{"formula": "Rh2CuBi", "sg": "Fm-3m", "xc": "DFT-r2SCAN", "CIE 1976 lightness": 74, "redness (a*)": 4, "CIE b*": 3, "CIELAB chroma": 5}
{"formula": "ZrNiIn5", "sg": "P4/mmm", "xc": "DFT-r2SCAN", "bulk modulus K [GPa]": 86}
{"formula": "Ag₂AuCu₂Zn₂", "sg": "C2/m", "xc": "DFT-r2SCAN", "product of resistivity and electron mean free path along the least favourable axis [×10⁻¹⁶ Ω m²]": 11.3}
{"formula": "tin(II) telluride", "sg": "Pnma", "case": "Sn antisite on the Te site (Sn(Te))", "xc": "r2SCAN+rVV10 with HSE06 band edges", "E_ZPL (hole capture, initial charge -1) [eV]": 0.25, "reorganisation energy λ for hole capture by a centre of charge -1 [eV]": 0.15, "⟨ħω⟩ (h⁺ capture, initial q = -1) [meV]": 9, "lower limit on the Huang–Rhys factor for hole capture by a center of charge -1": 17.8, "classical activation barrier to radiationless hole capture at a centre of charge -1 [eV]": 0.01}